formula  symmetry  theory  net magnetic moment [μB per formula unit]
Y12Co5Ga intermetallic  Immm, no. 71  DFT (r2SCAN)  0.00